First-principles data

PBE+U run on thiospinel zinc thiochromite (remark: the highest of several) finished: wavenumber of the LO mode at the zone centre = 376 1/cm
r²SCAN+D4 run on geikielite (magnesium titanium trioxide) (space group R-3) (remark: the highest of several in any direction) finished: wavenumber of the LO mode at the zone centre = 820 1/cm